Calculated properties

Calculations on SrIn2O4 (Fd-3m) (at 600 K) with r²SCAN yield a frequency below which heat is carried in 100 nm grains (50%) of 62 cm-1 and a frequency below which heat is carried in 100 nm grains (90%) of 191 cm-1.